| compound | space group | case | theory | remark | result |
|---|---|---|---|---|---|
| LiPd7 | Fm-3m | - | DFT (r2SCAN) | - | mean Bader charge (Li) 0.87 e; mean Bader charge (Pd) -0.12 e |
| Hf$_6$RuZn$_5$ | #65 | - | DFT (r2SCAN) | - | field gradient Vzz (Ru) 2.17 ×10²¹ V/m²; field gradient's asymmetry (Ru) 0.01; quadrupole coupling size (Ru) 24.1 MHz; highest NQR line (Ru) 7.24 MHz |
| SrCaB2O5 | Pbca | - | hybrid DFT (HSE06) | - | theoretical band gap 6.6 eV |
| Ba$_3$Bi$_2$ | #164 | - | hybrid DFT (HSE06) | - | theoretical band gap 0.7 eV |
| Ta5Ag3 | C2/m | - | DFT (r2SCAN) | - | density of states within about 0.2 eV of the Fermi level 0.805 states/eV per atom |
| YCrNpO$_6$ | #163 | - | r²SCAN+U | - | site moments (Cr) 2.37 μB; site moments (Np) 1.19 μB; site moments (O) -0.05 μB |
| MgZrNi$_2$ | #225 | under +2.25% shear between [001] and [110] | hybrid DFT (HSE06) | - | lowest optical phonon at the zone centre (negative if imaginary) 96.32 cm⁻¹ |
| Zr$_4$Ir | #87 | - | DFT (r2SCAN) | - | bulk modulus 115 GPa |
| Mo$_3$SiAs$_3$ | #176 | H$_{i}$ | r²SCAN+rVV10 | - | binding energy of one added H atom -0.37 eV; volume that one added H atom takes up 0.3 Å³; change of the cell's net moment with one H atom added 0.00 μB |
| YAgGa | #12 | - | DFT (r2SCAN) | - | reflectance (450 nm) 41 %; reflectance (550 nm) 48 %; reflectance (633 nm) 53 %; reflectance (650 nm) 55 % |
| RbNaTeCl$_6$ | #149 | - | r²SCAN+rVV10 | - | nearest neighbours (Te–Cl) 2.56 Å; nearest neighbours (Na–Cl) 2.76 Å; nearest neighbours (Rb–Cl) 3.23 Å |
| Sc$_3$Fe$_4$Ge$_2$Si$_2$ | #71 | - | PBEsol+DMFT | not the ground state | largest lasting moment of a d shell in the paramagnet 0.880 μB; largest instantaneous moment of a d shell 1.917 μB |
| Ta$_{14}$NbSn | #65 | - | DFT (r2SCAN) | - | plasma frequency 4.49 eV; rms Fermi velocity 3.53 ×10⁵ m/s; resistivity times mean free path 9.48 ×10⁻¹⁶ Ω m²; lowest plasma frequency 3.56 eV; highest plasma frequency 5.61 eV; resistivity times mean free path along best axis 6.11 ×10⁻¹⁶ Ω m² |
| ordered ZnSnAs$_{0.5}$P$_{1.5}$ | #5 | - | r²SCAN + SOC | The undoped crystal's own electrons and holes change the coefficient by 10 μV/K or more up to 10¹⁸ per cm³ at 900 K, and the second set's often at heavier doping and lower temperature too. Those values hang on the gap, and on giving electrons and holes the same relaxation time. r2SCAN usually makes a gap too narrow. HSE06 gives these bands a gap of 1.37 eV | undoped conductivity over relaxation time (600 K) 0.00028 ×10¹⁸ per Ω m s; undoped conductivity over relaxation time (900 K) 0.013 ×10¹⁸ per Ω m s |
| TlSrScBr6 | P-31c | - | r²SCAN+rVV10 | - | energy above hull 50 meV/atom; cohesive energy 3.78 eV/atom; density 4.25 g/cm³; formation energy with spin-orbit coupling -1.828 eV/atom |
| CaCdSbI | #166 | - | r²SCAN+rVV10 | - | hole mass (in the ab plane) 0.44 m_e; hole mass (along c) 40 m_e |
| GeTaF7 | P21 | - | hybrid DFT (HSE06) | - | electronic permittivity 2.67; refractive index 1.63; birefringence 0.043; reflectance below the gap 0.058; electronic polarisability 10.0 Å³ per formula unit |
| Immm Nb$_3$B$_4$(001) on a Pnma NiSi(011) substrate | - | - | r²SCAN+rVV10 | - | work of separation 4.12 J/m²; shortest distance across 2.12 Å; contact potential -0.945 eV |
| melt-quenched amorphous O-La (40 at.% La, balance O) | - | Zn$_{La}$, mean across sites | hybrid DFT (HSE06) | this method failed its lab check; a learned potential made the glass | transition level above valence band (0/-1) 0.72 eV; transition level below conduction band (0/-1) 4.03 eV |
| Pd$_8$Ni$_3$Pt | #1 | - | optPBE-vdW | - | net moment 0.4 μB per atom |
| CrF3 | R-3c | F 1s core level | hybrid DFT (HSE06) | - | binding energy from the valence band top 680.94 eV |
| KTl2NbO4 | Pmn21 | - | r²SCAN+rVV10 | - | electron mass within layers 0.65 m_e; electron density of states mass 1.4 m_e; effective density of conduction states at 300 K 4.1e+19 per cm³; distance to the next conduction band 0.30 eV; hole mass 2.4 m_e; hole mass within layers 1.6 m_e |
| Sr2Nb2O7 | C2/m | - | DFT (r2SCAN) | - | bulk modulus 80 GPa |
| Sc$_{12}$Co$_6$Zn | #204 | - | DFT (r2SCAN) | - | field gradient Vzz (Sc) 1.85 ×10²¹ V/m²; field gradient's asymmetry (Sc) 0.89; quadrupole coupling size (Sc) 9.85 MHz; highest NQR line (Sc) 1.93 MHz; field gradient Vzz (Co) 4.64 ×10²¹ V/m²; field gradient's asymmetry (Co) 0.71 |
| ordered Mg$_{0.4}$Cd$_{0.2}$Zn$_{0.4}$Te | #119 | - | r²SCAN and r²SCAN+rVV10 | signs depend on the cell's orientation | Pockels coefficient (r13) 3.22 pm/V; Pockels coefficient (r51) 3.13 pm/V |
| thorium germanate(110) surface | #88 | outermost layer 2 O, subsurface ThGe, from the bulk band edges | hybrid DFT (HSE06) | - | surface electron affinity 1.9 eV |
| Rb2CaCl2I2 | I4/mmm | at 6 GPa | r²SCAN+D4 | - | lowest optical phonon at the zone centre (negative if imaginary) 42.85 cm⁻¹; mean electronic relative permittivity 3.206; long-wavelength refractive index (mean over directions) 1.791; birefringence (extraordinary less ordinary index) 0.052 |
| Ta5VPt2 | P-4m2 | - | DFT (r2SCAN) | - | shear modulus 115 GPa; Young's modulus 296 GPa; Poisson ratio 0.29; density 16.7 g/cm³; hydrostatic bulk modulus 234 GPa; universal anisotropy index 0.53 |
| BaMnFeF$_7$ | #15 | - | r²SCAN+U | - | gap slope with pressure -55.1 meV/GPa; theoretical gap slope with log volume 3.73 eV; theoretical least direct gap slope with log volume 3.70 eV; log moment slope with log volume 0.04; hydrostatic bulk modulus 67.7 GPa |
| Cu$_2$ZnSiS$_2$Te$_2$ | #5 | - | DFT (PBEsol) | - | mean electron mass 0.13 electron masses |
| NiBi$_3$Te | #11 | - | r²SCAN+rVV10 | - | mean Bader charge (Ni) -0.33 e; mean Bader charge (Bi) 0.28 e; mean Bader charge (Te) -0.51 e |
| ordered NaIn$_{0.5}$Al$_{0.5}$Ge$_2$ | #9 | temperature: 900, bands: hse06, carriers: electrons, doping: 19 | phonons at Γ and the response to a field (r²SCAN+rVV10) | - | static permittivity, as AMSET was given it 23.9; polar phonon's effective energy 11 meV |